Formula & Symmetry & Theory & rms Fermi velocity [×10⁶ m/s] & Electron–phonon coupling-weighted log-average phonon energy ħω_log [meV] & Coupling-weighted RMS phonon energy [meV] & λ⟨ω²⟩ [meV²] & λ-weighted median phonon energy [meV] & High-energy cut-off of the phonon spectrum [meV] \\
\hline
CoTe2 & P-3m1 & r2SCAN meta-GGA & 0.62 & 11 & 15 & 120 & 11 & 30 \\
SrPdIn4 & Cmcm & r2SCAN meta-GGA & 0.81 & 8.9 & 11 & 48 & 8.8 & 23 \\